DFT results

When a missing O atom (v_O) in delafossite copper scandium oxide [R3̄m] is calculated with r2SCAN with HSE06 band edges (remark: further charges may be stable), the unpaired electron number in the q = +2 state is 0.00, the unpaired electron number in the q = +1 state is 1, the unpaired electron number in the q = 0 state is 0.00 and the unpaired electron number in the q = -2 state is 0.00.

We ran r2SCAN with HSE06 band edges on interstitial H (Hᵢ) in Mg₄Sb₂O₉ [P3̄c1] (remark: further charges may be stable) and found that its unpaired electron number in the q = +1 state is 0.00 and its unpaired electron number in the q = 0 state is 1.

We ran r2SCAN with HSE06 band edges on interstitial Ca (Caᵢ) in CaGe₄O₉ [C2] (remark: further charges may be stable) and found that its unpaired electron number in the q = +2 state is 0.00 and its unpaired electron number in the q = +1 state is 1.

When Cs vacancy in CsYCdSe3 [Cmcm] is calculated with r2SCAN+rVV10 with HSE06 band edges (remark: further charges may be stable), the unpaired electron number in the q = 0 state is 1 and the unpaired electron number in the q = -1 state is 0.00.

We ran r2SCAN with HSE06 band edges on Eu incorporated on the Ba sublattice (Eu_Ba) in BABF [P6̄2c] (remark: further charges may be stable) and found that its unpaired electron number in the q = +1 state is 6, its unpaired electron number in the q = 0 state is 7 and its unpaired electron number in the q = -2 state is 7.

When a missing O atom (v_O) in La₃AgO₆ [P2/m] (site 2l at 0.5 0.25 0.5) is calculated with r2SCAN with HSE06 band edges (remark: further charges may be stable), the unpaired electron number in the q = +2 state is 0.00 and the unpaired electron number in the q = +1 state is 1.

When La on Ca's site in scheelite-type CaMoO4 [I41/a] is calculated with r2SCAN with HSE06 band edges (remark: further charges may be stable), the unpaired electron number in the q = +1 state is 0.00 and the unpaired electron number in the q = 0 state is 1.

We ran r2SCAN with HSE06 band edges on N incorporated on the O sublattice (N_O) in calcium metagermanate [P1̄] (site 2i at 0.2 0.98 0.38) (remark: further charges may be stable) and found that its unpaired electron number in the q = 0 state is 1 and its unpaired electron number in the q = -1 state is 0.00.

We ran r2SCAN with HSE06 band edges on Cl incorporated on the O sublattice (Cl_O) in KAu(IO₃)₄ [C2] (site 4c at 0.12 0.82 0.4) and found that its unpaired electron number in the q = +1 state is 0.00, its unpaired electron number in the q = 0 state is 1 and its unpaired electron number in the q = -1 state is 0.00.

When interstitial Sb (Sbᵢ) in alpha-silver antimony sulfide [C2/c] is calculated with r2SCAN with HSE06 band edges (remark: further charges may be stable), the unpaired electron number in the q = +3 state is 0.00, the unpaired electron number in the q = +2 state is 1, the unpaired electron number in the q = +1 state is 0.00 and the unpaired electron number in the q = -1 state is 0.00.

When S on N's site in Y(CN2)F [P21/m] (site 2e at 0.56 0.25 0.78) is calculated with r2SCAN with HSE06 band edges, the unpaired electron number in the q = +1 state is 0.00, the unpaired electron number in the q = 0 state is 1 and the unpaired electron number in the q = -1 state is 0.00.

We ran r2SCAN with HSE06 band edges on Cr on In's site in In2(CN2)3 [R-3c] (remark: further charges may be stable) and found that its unpaired electron number in the q = +1 state is 2 and its unpaired electron number in the q = 0 state is 3.

When N incorporated on the Sn sublattice (N_Sn) in Ba₂Sn [Pnma] is calculated with r2SCAN with HSE06 band edges, the unpaired electron number in the q = +1 state is 0.00 and the unpaired electron number in the q = 0 state is 1.

We ran r2SCAN with HSE06 band edges on interstitial O (Oᵢ) in SrAl₂GeO₆ [C2/c] and found that its unpaired electron number in the q = +2 state is 0.00, its unpaired electron number in the q = +1 state is 1, its unpaired electron number in the q = 0 state is 0.00 and its unpaired electron number in the q = -2 state is 0.00.

We ran r2SCAN with HSE06 band edges on antisite Na on the Ta sublattice (Na_Ta) in NaTa₃O₈ [Ibam] (site 8j at 0.24 0.26 0) and found that its unpaired electron number in the q = -2 state is 0.00 and its unpaired electron number in the q = -4 state is 0.00.

When interstitial Bi (Biᵢ) in bismuth selenite [P2₁/c] is calculated with r2SCAN with HSE06 band edges (remark: further charges may be stable), the unpaired electron number in the q = +3 state is 0.00, the unpaired electron number in the q = +1 state is 0.00, the unpaired electron number in the q = -1 state is 0.00, the unpaired electron number in the q = -2 state is 1 and the unpaired electron number in the q = -3 state is 0.00.

When substitutional Se (Se_P) in black phosphorus is calculated with r2SCAN+rVV10 with HSE06 band edges, the unpaired electron number in the q = +1 state is 0.00 and the unpaired electron number in the q = 0 state is 1.

We ran r2SCAN with HSE06 band edges on a missing Si atom (v_Si) in La₃AgSiSe₇ [P6₃] and found that its unpaired electron number in the q = +2 state is 0.00, its unpaired electron number in the q = +1 state is 1, its unpaired electron number in the q = 0 state is 0.00, its unpaired electron number in the q = -2 state is 0.00 and its unpaired electron number in the q = -4 state is 0.00.

We ran r2SCAN+rVV10 with HSE06 band edges on Ni incorporated on the Ag sublattice (Ni_Ag) in K₂AgSb [Cmcm] and found that its unpaired electron number in the q = +1 state is 2, its unpaired electron number in the q = 0 state is 1 and its unpaired electron number in the q = -1 state is 0.00.

We ran r2SCAN+rVV10 with HSE06 band edges on interstitial H (Hᵢ) in BaPdS₂ [Cmcm] (remark: further charges may be stable) and found that its unpaired electron number in the q = +1 state is 0.00 and its unpaired electron number in the q = 0 state is 1.

When Al on Hf's site in Sr2Hf3O8 [C2/m] (site 4h at 0 0.26 0.5) is calculated with r2SCAN with HSE06 band edges (remark: further charges may be stable), the unpaired electron number in the q = +2 state is 1, the unpaired electron number in the q = 0 state is 1 and the unpaired electron number in the q = -1 state is 0.00.

When Li incorporated on the Ca sublattice (Li_Ca) in titanite (calcium titanium silicate) [C2/c] is calculated with r2SCAN with HSE06 band edges, the unpaired electron number in the q = +2 state is 1, the unpaired electron number in the q = +1 state is 0.00, the unpaired electron number in the q = 0 state is 1 and the unpaired electron number in the q = -1 state is 0.00.

We ran r2SCAN with HSE06 band edges on Co vacancy in 2H-AgCoO2 [P63/mmc] and found that its unpaired electron number in the q = +1 state is 2, its unpaired electron number in the q = 0 state is 3, its unpaired electron number in the q = -1 state is 2, its unpaired electron number in the q = -2 state is 1 and its unpaired electron number in the q = -3 state is 0.00.

We ran r2SCAN+rVV10 with HSE06 band edges on Br incorporated on the Te sublattice (Br_Te) in Rb₂Te₃ [Pnma] (site 4c at 0.01 0.25 0.7) and found that its unpaired electron number in the q = +1 state is 0.00, its unpaired electron number in the q = 0 state is 1 and its unpaired electron number in the q = -1 state is 0.00.

When antisite Te on the In sublattice (Te_In) in ScInTe₃ [Cmc2₁] is calculated with r2SCAN+rVV10 with HSE06 band edges, the unpaired electron number in the q = +1 state is 0.00, the unpaired electron number in the q = 0 state is 1 and the unpaired electron number in the q = -1 state is 0.00.

We ran r2SCAN with HSE06 band edges on interstitial B (Bᵢ) in chalcopyrite CuBSe₂ (remark: further charges may be stable) and found that its unpaired electron number in the q = -1 state is 0.00, its unpaired electron number in the q = -2 state is 1 and its unpaired electron number in the q = -3 state is 0.00.

We ran r2SCAN with HSE06 band edges on vanadium incorporated on the Bi sublattice in bismuth arsenate [P2₁/c] and found that its unpaired electron number in the q = +2 state is 0.00, its unpaired electron number in the q = +1 state is 1, its unpaired electron number in the q = 0 state is 2, its unpaired electron number in the q = -2 state is 0.00, its unpaired electron number in the q = -3 state is 1 and its unpaired electron number in the q = -4 state is 0.00.

When a missing Zn atom (v_Zn) in CdZnGe₂P₄ [I4̄] is calculated with r2SCAN with HSE06 band edges (remark: further charges may be stable), the unpaired electron number in the q = +2 state is 0.00, the unpaired electron number in the q = +1 state is 1, the unpaired electron number in the q = 0 state is 0.00 and the unpaired electron number in the q = -2 state is 0.00.

When Nb incorporated on the Ti sublattice (Nb_Ti) in 1T-titanium disulfide [P3̄m1] is calculated with r2SCAN+rVV10 with HSE06 band edges, the unpaired electron number in the q = +1 state is 0.00 and the unpaired electron number in the q = 0 state is 1.

We ran r2SCAN+rVV10 with HSE06 band edges on interstitial Si (Siᵢ) in 2H-tungsten diselenide [P6₃/mmc] (remark: further charges may be stable) and found that its unpaired electron number in the q = +2 state is 0.00, its unpaired electron number in the q = 0 state is 0.00, its unpaired electron number in the q = -1 state is 1 and its unpaired electron number in the q = -2 state is 0.00.

When Si incorporated on the Al sublattice (Si_Al) in kyanite-type Al₂GeO₅ (site 2i at 0.04 0.32 0.3) is calculated with r2SCAN with HSE06 band edges, the unpaired electron number in the q = +1 state is 0.00, the unpaired electron number in the q = 0 state is 1 and the unpaired electron number in the q = -1 state is 0.00.

We ran r2SCAN+rVV10 with HSE06 band edges on Mn incorporated on the Cu sublattice (Mn_Cu) in Cu₂SiTe₃ [Cc] (site 4a at 0.01 0.25 0.5) and found that its unpaired electron number in the q = +1 state is 5 and its unpaired electron number in the q = 0 state is 4.